Simulation summary

crystal & symmetry & functional & remark & result \\
\hline
tetragonal BaY2Pb2 & I4/mmm & PBE & - & total spin moment 0.00 μB per formula unit \\
BaSc4Zr2GeC4 & P21/m & r2SCAN & the magnetic order is undecided & net magnetisation per formula unit 1.03 μ_B \\
trigonal TiPt3S6Te2 & P3m1 & PBEsol & - & magnetic moment 0.00 μB per formula unit \\
TlAl4As3S2 & P-4m2 & r²SCAN+rVV10 & - & total spin moment 0.00 μB/formula unit \\